DFT results

We ran r2SCAN+rVV10 on Cs2AcScTe4 [P2/m] and found that its band centre from the valence band top (filled shells, Ac 5f) is -2.34 eV, its electrons per atom (filled shells, Te 5s) is 1.7, its band centre from the valence band top (filled shells, Te 5s) is -10.00 eV, its electrons per atom (filled shells, Te 5p) is 4.8 and its band centre from the valence band top (filled shells, Te 5p) is -1.49 eV.
We ran r2SCAN on BaMg2Al2N4 [Cm] and found that its highest polar longitudinal frequency is 775 cm-1.